DFT results

Calculations on MgPb<sub>2</sub>SnSe<sub>2</sub>S<sub>2</sub> [P2<sub>1</sub>/m, #11] with PET-OMat-S (machine-learned potential) yield a volume of the unit cell of 413.1 Å³ and a number of formula units Z of 2.